Computed values

formula; space group; system; theory; remark; result
1T-SnSe2; -; native Sn interstitial (Sn_i); DD-RSH-CAM; further charges may be stable; "(+4/+2) transition level above the valence band 0.67 eV; (+4/+2) transition level below the conduction band 0.77 eV; (+2/+1) double donor level above the valence band 1.37 eV; (+2/+1) double donor level below the conduction band 0.08 eV; (+1/0) donor level above the valence band 1.43 eV; (+1/0) donor level below the conduction band 0.02 eV"
m-ZrO2; -; Ti–Sr complex (Ti_Zr–Sr_Zr); DFT-HSE06; the host may rearrange around Sr_Zr–Ti_Zr(0); "(0/-2) transition level above the valence band 1.45 eV; (0/-2) transition level below the conduction band 3.76 eV"
Cd3Ag2P10; R3m, rhombohedral; vacant Cd site (Vac_Cd); DFT-HSE06; further charges may be stable; "(0/-2) transition level above the valence band 0.94 eV; (0/-2) transition level below the conduction band 0.59 eV"
Zr2SeS3; C2/m, monoclinic; H interstitial defect (H_i); r2SCAN+rVV10 with HSE06 band edges; further charges may be stable; "(+1/-1) transition level above the valence band 1.26 eV; (+1/-1) transition level below the conduction band 0.08 eV"
ZnY2S4; Pnma, orthorhombic; vanadium-on-Zn substitution; DFT-HSE06; -; "(+2/+1) double donor level above the valence band 0.37 eV; (+2/+1) double donor level below the conduction band 3.01 eV; (+1/0) donor level above the valence band 1.88 eV; (+1/0) donor level below the conduction band 1.50 eV; (0/-1) acceptor level above the valence band 3.26 eV; (0/-1) acceptor level below the conduction band 0.13 eV"
MgO; -; vacancy–Al complex (Vac_O–Al_Mg); DFT-HSE06; at or just beyond a band edge in HSE06; "(+1/0) donor level above the valence band 6.63 eV; (+1/0) donor level below the conduction band -0.09 eV"